Computed values

SrCu(SeO3)2 [C2/c]
functional: r2SCAN
vibrational entropy at 50 K: 25 J/(mol K)
vibrational entropy at 100 K: 76 J/(mol K)
vibrational entropy at 200 K: 166 J/(mol K)
vibrational entropy at 298 K: 237 J/(mol K)
vibrational entropy at 600 K: 386 J/(mol K)
vibrational entropy at 1000 K: 507 J/(mol K)

Th(NO3)2(OH)2·2H2O [C2/c]
functional: r2SCAN+rVV10
vibrational entropy at 50 K: 27 J/(mol K)
vibrational entropy at 100 K: 87 J/(mol K)
vibrational entropy at 200 K: 201 J/(mol K)
vibrational entropy at 298 K: 296 J/(mol K)
vibrational entropy at 600 K: 513 J/(mol K)
vibrational entropy at 1000 K: 707 J/(mol K)

Ba3Sn2MoO9 [C2/m]
functional: r2SCAN+U
vibrational entropy at 50 K: 24 J/(mol K)
vibrational entropy at 100 K: 98 J/(mol K)
vibrational entropy at 200 K: 243 J/(mol K)
vibrational entropy at 298 K: 357 J/(mol K)
vibrational entropy at 600 K: 591 J/(mol K)
vibrational entropy at 1000 K: 776 J/(mol K)

black P [No. 64]
functional: r2SCAN+rVV10
vibrational entropy at 50 K: 1.8 J/(mol K)
vibrational entropy at 100 K: 6.0 J/(mol K)
vibrational entropy at 200 K: 15.1 J/(mol K)
vibrational entropy at 298 K: 22.6 J/(mol K)
vibrational entropy at 600 K: 38.4 J/(mol K)
vibrational entropy at 1000 K: 50.7 J/(mol K)
experimental value: standard entropy = 23 J/(mol K) (black, 298 K)

Ba4CoNbO8 [Cmmm]
functional: r2SCAN+U
vibrational entropy at 50 K: 32 J/(mol K)
vibrational entropy at 100 K: 109 J/(mol K)
vibrational entropy at 200 K: 252 J/(mol K)
vibrational entropy at 298 K: 363 J/(mol K)
vibrational entropy at 600 K: 585 J/(mol K)
vibrational entropy at 1000 K: 757 J/(mol K)

Au2SnF8 (gold tin fluoride) [No. 2]
functional: r2SCAN+rVV10
vibrational entropy at 50 K: 40 J/(mol K)
vibrational entropy at 100 K: 104 J/(mol K)
vibrational entropy at 200 K: 218 J/(mol K)
vibrational entropy at 298 K: 304 J/(mol K)
vibrational entropy at 600 K: 477 J/(mol K)
vibrational entropy at 1000 K: 613 J/(mol K)

Na2PdS2 (sodium palladium sulfide) [No. 36]
functional: r2SCAN
vibrational entropy at 50 K: 14.5 J/(mol K)
vibrational entropy at 100 K: 50.5 J/(mol K)
vibrational entropy at 200 K: 114.0 J/(mol K)
vibrational entropy at 298 K: 158.5 J/(mol K)
vibrational entropy at 600 K: 242.0 J/(mol K)
vibrational entropy at 1000 K: 305.0 J/(mol K)

NiMnO2F2 [No. 13]
functional: r2SCAN+U
vibrational entropy at 50 K: 3.0 J/(mol K)
vibrational entropy at 100 K: 18.0 J/(mol K)
vibrational entropy at 200 K: 61.8 J/(mol K)
vibrational entropy at 298 K: 102.6 J/(mol K)
vibrational entropy at 600 K: 192.0 J/(mol K)
vibrational entropy at 1000 K: 265.2 J/(mol K)

SrAcAl3O7 [Cmm2]
functional: r2SCAN
vibrational entropy at 50 K: 17 J/(mol K)
vibrational entropy at 100 K: 59 J/(mol K)
vibrational entropy at 200 K: 146 J/(mol K)
vibrational entropy at 298 K: 223 J/(mol K)
vibrational entropy at 600 K: 395 J/(mol K)
vibrational entropy at 1000 K: 539 J/(mol K)

AgZn2AlTe4 (silver zinc aluminum telluride) [No. 121]
functional: r2SCAN+rVV10
vibrational entropy at 50 K: 60.0 J/(mol K)
vibrational entropy at 100 K: 140.0 J/(mol K)
vibrational entropy at 200 K: 253.6 J/(mol K)
vibrational entropy at 298 K: 328.0 J/(mol K)
vibrational entropy at 600 K: 464.0 J/(mol K)
vibrational entropy at 1000 K: 564.8 J/(mol K)

dolomite-type SrSn(BO3)2 [R-3]
functional: r2SCAN
vibrational entropy at 50 K: 11 J/(mol K)
vibrational entropy at 100 K: 42 J/(mol K)
vibrational entropy at 200 K: 108 J/(mol K)
vibrational entropy at 298 K: 165 J/(mol K)
vibrational entropy at 600 K: 296 J/(mol K)
vibrational entropy at 1000 K: 410 J/(mol K)

ordered BeGeAs0.5P1.5 [No. 5]
functional: r2SCAN
vibrational entropy at 50 K: 4.8 J/(mol K)
vibrational entropy at 100 K: 20.4 J/(mol K)
vibrational entropy at 200 K: 54.4 J/(mol K)
vibrational entropy at 298 K: 83.6 J/(mol K)
vibrational entropy at 600 K: 145.2 J/(mol K)
vibrational entropy at 1000 K: 194.4 J/(mol K)

Rb2PtF6 (rubidium platinum fluoride) [No. 164]
functional: r2SCAN
vibrational entropy at 50 K: 42.3 J/(mol K)
vibrational entropy at 100 K: 107.1 J/(mol K)
vibrational entropy at 200 K: 207.9 J/(mol K)
vibrational entropy at 298 K: 280.8 J/(mol K)
vibrational entropy at 600 K: 424.8 J/(mol K)
vibrational entropy at 1000 K: 536.4 J/(mol K)

ScGeTaO6 [No. 102]
functional: r2SCAN
vibrational entropy at 50 K: 7.2 J/(mol K)
vibrational entropy at 100 K: 30.6 J/(mol K)
vibrational entropy at 200 K: 91.8 J/(mol K)
vibrational entropy at 298 K: 150.3 J/(mol K)
vibrational entropy at 600 K: 281.7 J/(mol K)
vibrational entropy at 1000 K: 389.7 J/(mol K)

TaOBr3 [No. 12]
functional: r2SCAN+rVV10
vibrational entropy at 50 K: 33.5 J/(mol K)
vibrational entropy at 100 K: 77.5 J/(mol K)
vibrational entropy at 200 K: 142.0 J/(mol K)
vibrational entropy at 298 K: 186.0 J/(mol K)
vibrational entropy at 600 K: 268.5 J/(mol K)
vibrational entropy at 1000 K: 331.0 J/(mol K)

K2CoO2 (potassium cobalt oxide) [No. 14]
functional: r2SCAN+U
vibrational entropy at 50 K: 16.0 J/(mol K)
vibrational entropy at 100 K: 52.0 J/(mol K)
vibrational entropy at 200 K: 111.0 J/(mol K)
vibrational entropy at 298 K: 152.5 J/(mol K)
vibrational entropy at 600 K: 233.0 J/(mol K)
vibrational entropy at 1000 K: 295.5 J/(mol K)

SrAgAs (strontium silver arsenide) [No. 194]
functional: r2SCAN
vibrational entropy at 50 K: 20.4 J/(mol K)
vibrational entropy at 100 K: 54.3 J/(mol K)
vibrational entropy at 200 K: 99.9 J/(mol K)
vibrational entropy at 298 K: 128.7 J/(mol K)
vibrational entropy at 600 K: 180.0 J/(mol K)
vibrational entropy at 1000 K: 218.1 J/(mol K)

AlB2-type CrB2 [P6/mmm]
functional: r2SCAN
vibrational entropy at 50 K: 0.6 J/(mol K)
vibrational entropy at 100 K: 4.8 J/(mol K)
vibrational entropy at 200 K: 19.5 J/(mol K)
vibrational entropy at 298 K: 35.1 J/(mol K)
vibrational entropy at 600 K: 74.7 J/(mol K)
vibrational entropy at 1000 K: 109.5 J/(mol K)
experimental value: standard entropy = 38.95 J/(mol K) (298 K)

Sc6Al2O (scandium aluminum oxide) [No. 225]
functional: r2SCAN
vibrational entropy at 50 K: 13.5 J/(mol K)
vibrational entropy at 100 K: 65.7 J/(mol K)
vibrational entropy at 200 K: 171.9 J/(mol K)
vibrational entropy at 298 K: 250.2 J/(mol K)
vibrational entropy at 600 K: 399.6 J/(mol K)
vibrational entropy at 1000 K: 512.1 J/(mol K)

Bi2ZnO6 [P-31m]
functional: r2SCAN
vibrational entropy at 50 K: 20.7 J/(mol K)
vibrational entropy at 100 K: 60.3 J/(mol K)
vibrational entropy at 200 K: 137.7 J/(mol K)
vibrational entropy at 298 K: 203.4 J/(mol K)
vibrational entropy at 600 K: 342.0 J/(mol K)
vibrational entropy at 1000 K: 451.8 J/(mol K)

ordered MgSn0.5Si0.5N2 [No. 121]
functional: r2SCAN
vibrational entropy at 50 K: 2.0 J/(mol K)
vibrational entropy at 100 K: 10.0 J/(mol K)
vibrational entropy at 200 K: 32.0 J/(mol K)
vibrational entropy at 298 K: 54.4 J/(mol K)
vibrational entropy at 600 K: 109.6 J/(mol K)
vibrational entropy at 1000 K: 157.2 J/(mol K)

Rb2CoSe2 [Ibam]
functional: r2SCAN+rVV10
vibrational entropy at 50 K: 42.0 J/(mol K)
vibrational entropy at 100 K: 99.5 J/(mol K)
vibrational entropy at 200 K: 175.0 J/(mol K)
vibrational entropy at 298 K: 223.0 J/(mol K)
vibrational entropy at 600 K: 308.5 J/(mol K)
vibrational entropy at 1000 K: 372.0 J/(mol K)

Hf2N2S [No. 71]
functional: r2SCAN
vibrational entropy at 50 K: 10.5 J/(mol K)
vibrational entropy at 100 K: 35.0 J/(mol K)
vibrational entropy at 200 K: 79.5 J/(mol K)
vibrational entropy at 298 K: 115.5 J/(mol K)
vibrational entropy at 600 K: 191.5 J/(mol K)
vibrational entropy at 1000 K: 252.5 J/(mol K)

orthorhombic CsAgCl2
functional: r2SCAN+rVV10
vibrational entropy at 50 K: 42.8 J/(mol K)
vibrational entropy at 100 K: 91.2 J/(mol K)
vibrational entropy at 200 K: 152.8 J/(mol K)
vibrational entropy at 298 K: 190.8 J/(mol K)
vibrational entropy at 600 K: 259.6 J/(mol K)
vibrational entropy at 1000 K: 310.4 J/(mol K)